According to r2SCAN, the (11-20) surface of Ni2In3 in P-3m1 (ending in Ni2In3 over Ni2In3) has an isotropic surface stress f (tensile positive) of 2.0 N/m. At the r2SCAN+rVV10 level, Fm-3m TaC(100) on P63/mmc WSe2(0001) shows a minimum interfacial distance of 2.96 Å and a dipole potential step across the interface of -0.21 eV. According to Boltzmann equation in PBEsol, Ca$_4$Al$_6$O$_{12}$Te in I$\bar{4}$3m (temperature: 300) has a mean frequency-normalised phonon broadening at room temperature from Boltzmann transport with the PBEsol functional of 2.98 %. According to r2SCAN, the (11$\bar{1}$) surface of Na$_2$CuF$_4$ in P2$_1$/c (NaF termination above F, F, NaF and 2 Cu) has an isotropic surface stress f (tensile positive) of 0.0 N/m.